DFT results

r2SCAN gives NbFe2Pt9 (space group #123) an avg. Bader vol. (Nb) of 11.3 Å^3, an avg. Bader vol. (Fe) of 9.8 Å^3 and an avg. Bader vol. (Pt) of 16.6 Å^3.

MACE-MPA-0 (machine-learned potential) predicts that W3Ir5 (space group #38) has an incompressibility of 392 GPa.

r²SCAN shifted to the HSE06 gap predicts that LiTlO2 (space group #141) has a calculated absorption edge offset above Eg of 1.29 eV, a direct absorption edge (α = 10 μm⁻¹) of 2.83 eV, an α_dir(589 nm) of 0.00 per μm and an ideal PCE at 0.5 μm absorber thickness (direct transitions only) of 4.7 %.

r2SCAN predicts that Gd2MgIr2 (space group #127) has an incompressibility of 103 GPa.

r2SCAN gives Mg8Pt2Au (space group Immm) a small-sphere absorption in water over the 400–700 nm range of 22 μm²/μm³ and a small-sphere absorption in water over the 700–1350 nm range of 2.9 μm²/μm³.

HSE06 predicts that a cadmium vacancy (V(Cd)) in HgCd3Cl8 (space group #166) has a transition level ε(+/0) measured from the VBM of 0.29 eV, a transition level ε(+/0) measured down from the CBM of 3.49 eV, a transition level ε(0/2−) measured from the VBM of 1.52 eV and a transition level ε(0/2−) measured down from the CBM of 2.26 eV.

HSE06 gives Cs3KV2Br9 (space group #12) a calculated Eg (direct) of 0.82 eV.

r2SCAN predicts that Hf4ZnIn2 (space group #65) has an avg. Bader vol. (Hf) of 19.5 Å^3, an avg. Bader vol. (Zn) of 19.9 Å^3 and an avg. Bader vol. (In) of 26.2 Å^3.

PET-MAD-S 1.6 (machine-learned potential) predicts that TaIr3Al2 (space group #123) has a ΔHf of -0.93 eV/atom.

r2SCAN predicts that Cs3Nd2DyO6 (space group C2/m) has a valence-band hole effective mass at an angle of 19° to c of 2.2 m_e, an effective mass of holes at 19° to the bc-plane normal of 2.9 m_e and a b-axis hole effective mass of 4.1 m_e.

HSE06 predicts that NaPtI4 (space group #12) has a calculated Eg (direct) of 0.85 eV.

r²SCAN+rVV10 predicts that Ba2Ca2Rh (space group #12) has a C46 of 1.3 GPa.